Simulation summary

r2SCAN+rVV10 gives corundum-type indium oxide(0001) surface an E_surf of 1.57 J/m^2.